First-principles data

With DFT (r2SCAN), we obtain for Al1 Ga1 Ir1 Rh1 (space group No. 99) a colour CIELAB (L*) of 72, a colour CIELAB (a*) of 1, a colour CIELAB (b*) of 1 and a colour CIELAB (C*) of 2.
With DFT (r2SCAN), we obtain for Mg3 Rh2 Zn4 (space group No. 12) a colour CIELAB (L*) of 77, a colour CIELAB (a*) of 2, a colour CIELAB (b*) of 0.00 and a colour CIELAB (C*) of 2.
Calculations on Co1 Nd1 Si1 (space group No. 129) with DFT (r2SCAN) yield a colour CIELAB (L*) of 75, a colour CIELAB (a*) of -5, a colour CIELAB (b*) of 10 and a colour CIELAB (C*) of 11.
Calculations on LiThPt2Ga2 (space group P-3m1) with DFT (r2SCAN) yield a colour CIELAB (L*) of 77, a colour CIELAB (a*) of 4, a colour CIELAB (b*) of 11 and a colour CIELAB (C*) of 11.
Calculations on nickel monoaluminide (space group No. 198) with DFT (r2SCAN) yield a colour CIELAB (L*) of 73, a colour CIELAB (a*) of -2, a colour CIELAB (b*) of -9 and a colour CIELAB (C*) of 9.
With DFT (r2SCAN), we obtain for La2 Pd4 Pt2 Si1 (space group No. 139) a colour CIELAB (L*) of 75, a colour CIELAB (a*) of 3, a colour CIELAB (b*) of 2 and a colour CIELAB (C*) of 4.
Calculations on Al9 Ca2 La1 (space group No. 166) with DFT (r2SCAN) yield a colour CIELAB (L*) of 85, a colour CIELAB (a*) of 2, a colour CIELAB (b*) of 2 and a colour CIELAB (C*) of 3.
Calculations on La2IrCu (space group P4/mmm) with DFT (r2SCAN) yield a colour CIELAB (L*) of 79, a colour CIELAB (a*) of -5, a colour CIELAB (b*) of 2 and a colour CIELAB (C*) of 6.
With DFT (r2SCAN), we obtain for LaY2Ni (space group P4/mmm) a colour CIELAB (L*) of 82, a colour CIELAB (a*) of -3, a colour CIELAB (b*) of 5 and a colour CIELAB (C*) of 6.
Calculations on Ag3 Ba2 Ca1 Sn4 (space group No. 115) with DFT (r2SCAN) yield a colour CIELAB (L*) of 74, a colour CIELAB (a*) of 4, a colour CIELAB (b*) of 1 and a colour CIELAB (C*) of 4.
With DFT (r2SCAN), we obtain for Cu5AuGe (space group Cmmm) a colour CIELAB (L*) of 84, a colour CIELAB (a*) of 1, a colour CIELAB (b*) of 12 and a colour CIELAB (C*) of 12.
Calculations on Al8 Au4 Si1 Sr1 (space group No. 99) with DFT (r2SCAN) yield a colour CIELAB (L*) of 65, a colour CIELAB (a*) of 6, a colour CIELAB (b*) of -16 and a colour CIELAB (C*) of 17.
Calculations on EuS (space group Pm-3m) with DFT (r2SCAN) yield a colour CIELAB (L*) of 52, a colour CIELAB (a*) of -3, a colour CIELAB (b*) of -11 and a colour CIELAB (C*) of 11.
Calculations on Ga1 Nb1 Pt1 (space group No. 187) with DFT (r2SCAN) yield a colour CIELAB (L*) of 79, a colour CIELAB (a*) of -2, a colour CIELAB (b*) of -3 and a colour CIELAB (C*) of 4.
With DFT (r2SCAN), we obtain for Al4 Co1 Fe3 (space group No. 123) a colour CIELAB (L*) of 77, a colour CIELAB (a*) of 1, a colour CIELAB (b*) of 5 and a colour CIELAB (C*) of 5.
Calculations on ordered LaNiAs0.5P0.5 (space group No. 187) with DFT (r2SCAN) yield a colour CIELAB (L*) of 72, a colour CIELAB (a*) of 0.00, a colour CIELAB (b*) of 4 and a colour CIELAB (C*) of 4.